Calculated properties

We ran HSE on RbTl2InBr6 (R-3) and found that its calculated direct band gap is 3.90 eV, its calculated band gap with SOC is 3.72 eV and its calculated minimum direct band gap with spin-orbit coupling is 3.85 eV.

We ran HSE06+D3 on Zn(OH)F (P-3m1) and found that its calculated direct band gap is 5.20 eV, its mass density is 4.42 g/cm^3 and its E$_{compound}$ − E$_{competing}$ phases is 107 meV/atom.

We ran r²SCAN+rVV10 on monoclinic Zn$_{3}$Po$_{2}$Se (Cc) and found that its calculated direct band gap is 0.54 eV and its calculated band gap with SOC is 0.00 eV.

We ran HSE on triclinic C$_{13}$H$_{13}$CuKN$_{2}$O$_{3}$S (P$\bar{1}$) and found that its calculated direct band gap is 3.06 eV.

We ran HSE on Cs2ZnSF2 (Pnma) and found that its calculated direct band gap is 4.42 eV, its calculated band gap with SOC is 4.15 eV, its mass density is 4.26 g/cm^3 and its E$_{compound}$ − E$_{competing}$ phases is 28 meV/atom.

When tetragonal ZnTe (P4$_{2}$/mnm) is calculated with HSE, the calculated direct band gap is 2.41 eV, the calculated band gap with SOC is 2.10 eV and the calculated minimum direct band gap with spin-orbit coupling is 2.10 eV. When ZnTe (F-43m) is measured, the band gap is 2.3 eV (300 K).

When hexagonal Cs$_{6}$CmS$_{4}$ (P6$_{3}$mc) is calculated with r²SCAN+rVV10, the calculated direct band gap is 0.66 eV.

When cubic Rb$_{2}$NaMoCl$_{6}$ (Fm$\bar{3}$m) is calculated with HSE, the calculated direct band gap is 3.65 eV, the mass density is 2.99 g/cm^3 and the E$_{compound}$ − E$_{competing}$ phases is -10 meV/atom.

We ran r²SCAN+rVV10 on K3ZnCl5 (I4/mcm) and found that its calculated direct band gap is 5.03 eV.

We ran HSE on orthorhombic Ti$_2$GdNaO$_6$ (Cmc2$_1$) and found that its calculated direct band gap is 4.30 eV and its calculated band gap with SOC is 4.14 eV.

When Li2ZnSnSe4 (Pc) is calculated with r²SCAN, the calculated direct band gap is 2.07 eV and the calculated band gap with SOC is 1.97 eV. As measured, it has a band gap of 2.0 eV (monoclinic) and a band gap of 1.87 eV (monoclinic).

We ran HSE on orthorhombic CaTa$_{2}$O$_{6}$ (Pmc2$_{1}$) and found that its calculated direct band gap is 4.57 eV.